Compound; Symmetry; Functional; Formation enthalpy [eV per atom]
GeNiPdZr; F-43m, no. 216; r²SCAN+rVV10; -0.54